Hg2AsI2 [P-1] was studied in r2SCAN+D3(BJ), where its frequency of the lowest Γ-point optical mode (negative values denote imaginary frequencies) equals 26.63 1/cm. Within r²SCAN, rhombohedral GeIr3Zr2 [R-3m] is found to have a Fermi-level DOS including spin-orbit effects of 0.51 per eV per atom. the W2B(001)/AlP(100) interface was studied in r2SCAN+rVV10, where its shortest film–substrate distance equals 2.26 Å and its interface dipole potential equals -0.890 eV. rhombohedral Ca2Rh9Y [R-3m] was studied in r²SCAN, where its absorptive part of the interband relative permittivity at 3 eV equals 13 and its absorptive part of the interband relative permittivity at 5 eV equals 5.3. Within r2SCAN with HSE06 band edges, a zinc vacancy defect (v_Zn) in rhombohedral MgO2Zn [R-3m] is found to have a charge-state transition level (-1/-2) referenced to the VBM of 1.05 eV and a charge-state transition level (-1/-2) under the CBM of 3.42 eV. hexagonal Ga2Pu [P6/mmm] was studied in r²SCAN, where its magnetic moment per atom equals 1.93 μ_B/atom. Within r²SCAN, orthorhombic Rh5RuTa6 [Immm] is found to have an ε_1 at 633 nm of 8.7 and an imaginary part of the dielectric constant at a wavelength of 633 nm of 23. orthorhombic GeMgSc [Pnma] was studied in r²SCAN, where its DOS at the Fermi level equals 0.53 per eV per atom. tetragonal Al3CuP2Se2 [P-4m2] was studied in HSE, where its ΔE_f equals -0.77 eV atom⁻¹. tetragonal HfMgN2 [I4_1/amd] was studied in r²SCAN, where its frequency of the lowest Γ-point optical mode (negative values denote imaginary frequencies) equals 135.7 1/cm, its mean κ_lat (T = 300 K) equals 18.21 W/(m K), its phonon thermal conductivity perpendicular to the c-axis at room temperature equals 19.03 W/(m K), its c-axis lattice thermal conductivity at room temperature equals 16.57 W/(m K) and its average lattice thermal conductivity of the isotopically pure crystal at room temperature equals 18.55 W/(m K). A neutral hydrogen interstitial defect (H_i) in monoclinic Hf3PtSe8 [C2/m] (36-atom simulation cell) was studied in r2SCAN+D3(BJ), where its maximum atomic displacement in the host lattice equals 0.561 Å. 1L-GeH/1L-PtTeSe was studied in r2SCAN+rVV10 with HSE06 band edges, where its conduction band offset (top layer relative to the bottom layer) equals 1.348 eV.